First-principles data

At the DFT-LDA level, YHCl2 [P63/mmc] (-0.5% uniaxial strain along [1-100]) shows a mean electron effective mass of 0.71 m_e.
According to r2SCAN+U shifted to the HSE06 gap, TlW2MoO8 [P-3m1] has a refractive index at long wavelengths of 2.05, an electronic permittivity of 4.19, a refractive index at 589 nm of 2.15, a birefringence at long wavelengths of 0.006, a birefringence at 589 nm of 0.030 and a Abbe number of 12.
According to r2SCAN+rVV10, C₁₁H₇N₅ [Cc, monoclinic] has a bulk modulus of 14 GPa.
At the r2SCAN+rVV10 level, Im-3m Na(100) on Fm-3m HfN(100) shows a work of separation of 0.68 J/m², a shortest distance across of 2.51 Å and a contact potential of 0.54 eV.
According to PBEsol+DMFT at 600 K with a fixed double counting, Mn₃Al [I4/mmm, tetragonal] has a magnetic ions' share of the states at the poorer edge of the gap by DMFT, taken as 0 if there is no gap or a wide band sets it of 0.00 %.
According to r2SCAN+rVV10, LaCuTe2 [P-421m] has a mean Bader charge (La) of 1.73 e, a mean Bader charge (Cu) of 0.26 e and a mean Bader charge (Te) of -0.99 e.
At the hybrid DFT (HSE06) level, Mg₂Ge₂As₃P [C2, monoclinic] shows a calculated band gap of 1.78 eV.
At the r2SCAN+rVV10 level, Zr₂Br₃Cl [Pmn2₁, orthorhombic] shows a nearest neighbours (Zr–Cl) of 2.67 Å and a nearest neighbours (Zr–Br) of 2.74 Å.